Computed values

Cu3TaSe2S2 (space group Cmm2) by r2SCAN → energy above hull 0.0 meV/atom, cohesive energy 4.49 eV/atom, density 5.68 g/cm³, formation energy with spin-orbit coupling -0.662 eV/atom
C4H5N3O2 (space group No. 1) by HSE06+D3(BJ) → calculated smallest direct gap 3.512 eV
BaAgBi0.733P0.267 (space group No. 194), chemically disordered alloy by r²SCAN+rVV10 → mixing energy 20.2 meV/atom, interaction parameter 0.310 eV per shared site, density 7.29 g/cm³, volume above Vegard's law 0.5 %
TaVCrRu (space group P4mm) by HSE06 → lowest optical phonon at the zone centre (negative if imaginary) 139.8 cm⁻¹
Ti2Pt (space group No. 139) by PET-OMat-S (machine-learned potential) → volume 16.0 Å³/atom
MgAg2Au9 (space group P4/mmm) by r2SCAN → mean Bader basin volume (Mg) 5.5 Å³, mean Bader basin volume (Ag) 15.2 Å³, mean Bader basin volume (Au) 19.2 Å³
Cu2AgIn4 (space group R-3m) by HSE06 → density of states within about 0.2 eV of the Fermi level 0.328 states/eV per atom
Hf2Ta3NbC6 (space group P-3m1) by r2SCAN → density of states within about 0.4 eV of the Fermi level 0.275 states/eV per atom
CsHgAsS3 (space group P21/c), at 300 K by r²SCAN+rVV10 → lattice thermal conductivity 0.45 W/(m K), isotopically pure lattice thermal conductivity 0.45 W/(m K), lattice thermal conductivity in 100 nm grains 0.38 W/(m K), lattice thermal diffusivity 0.34 mm²/s, isochoric heat capacity 1.32 MJ/(m³ K), heat capacity weighted anharmonic linewidth percent of frequency 5.3
lutetium sesquitelluride (space group No. 70) by r²SCAN+rVV10 → energy above hull 0.0 meV/atom, cohesive energy 4.89 eV/atom, density 7.49 g/cm³, formation energy with spin-orbit coupling -1.539 eV/atom [measured: density 7.8 g/cm³]
C12H16N2O6S2 (space group No. 14) by r²SCAN+rVV10 → field gradient Vzz (N) 2.71 ×10²¹ V/m², field gradient's asymmetry (N) 0.34, quadrupole coupling size (N) 1.34 MHz, highest NQR line (N) 1.12 MHz, field gradient Vzz (S) -1.45 ×10²¹ V/m², field gradient's asymmetry (S) 0.88
CrB-type tantalum monoboride, applied [100]–[010] shear of +1.5% by r2SCAN → lowest optical phonon at the zone centre (negative if imaginary) 169.5 cm⁻¹
(001)-oriented HfMoN surface (space group No. 129) by r2SCAN → work function 2.95 eV
C13H11Cl2NO2S (space group P-1) by r²SCAN+rVV10 shifted to the HSE06 gap → refractive index at long wavelengths 1.80, electronic permittivity 3.25, refractive index at 589 nm 1.85, birefringence at long wavelengths 0.332, birefringence at 589 nm 0.372, Abbe number 23
In4NAs2Sb (space group R3m) by PET-OMAD-S (machine-learned potential) → volume 26.2 Å³/atom
La4Rh3/Cd2SeTe(001) contact by r2SCAN → interface energy -1.50 J/m²